Computed values

GaGeSe [R3̄m] / r2SCAN+rVV10 / phonon contribution to the entropy (T = 50 K) 13.8 J/(mol K) / phonon contribution to the entropy (T = 100 K) 37.5 J/(mol K) / phonon contribution to the entropy (T = 200 K) 76.5 J/(mol K) / phonon contribution to the entropy (T = 298 K) 103.5 J/(mol K) / phonon contribution to the entropy (T = 600 K) 153.9 J/(mol K) / phonon contribution to the entropy (T = 1000 K) 191.7 J/(mol K)
ZnMgY [P6₃/mmc] / r2SCAN / energy above the convex hull 21 meV atom⁻¹ / atomisation energy per atom 2.73 eV/atom / Fermi-level density of states 0.58 per eV per atom / bare electronic specific heat coefficient γ 4.11 mJ/(mol K²) / calculated density 4.44 g/cc
Fe₁₂Zr₂P₇ [P6̄] / r2SCAN / energy above the convex hull 9 meV atom⁻¹ / atomisation energy per atom 4.89 eV/atom / Fermi-level density of states 0.26 per eV per atom / bare electronic specific heat coefficient γ 12.8 mJ/(mol K²) / calculated density 7.21 g/cc
Ni2Pd3 [P4/nmm], double counting: fixed, bands: r2scan, kelvin: 600 / r2SCAN+DMFT at 600 K with a fixed double counting / magnetic-ion character at the poorer band edge in DMFT, set to 0 if gapless or if a wide band determines the gap 0.00 % / electronic heat capacity coefficient by DMFT 40 mJ/(mol K²)
t-HfO₂ / r2SCAN / 298.15 K entropy 60.63 J/(mol K); vs experimental value: HfO2 (monoclinic, P21/c): standard entropy 59 J/(mol K)
GaCu₂ [Pnma] / r2SCAN / energy above the convex hull 34 meV atom⁻¹ / atomisation energy per atom 3.63 eV/atom / Fermi-level density of states 0.24 per eV per atom / bare electronic specific heat coefficient γ 1.71 mJ/(mol K²) / calculated density 8.74 g/cc
Ag₅Sc₆ [Immm] / r2SCAN / energy above the convex hull 85 meV atom⁻¹ / atomisation energy per atom 3.66 eV/atom / Fermi-level density of states 0.76 per eV per atom / bare electronic specific heat coefficient γ 19.6 mJ/(mol K²) / calculated density 5.81 g/cc
RhSbS₃ [Pnma] / r2SCAN / C_V at 50 K 25.0 J/(mol K) / C_V at 100 K 59.5 J/(mol K) / C_V at 200 K 99.0 J/(mol K) / C_V at 298 K 111.5 J/(mol K) / C_V at 600 K 121.5 J/(mol K) / C_V at 1000 K 123.5 J/(mol K)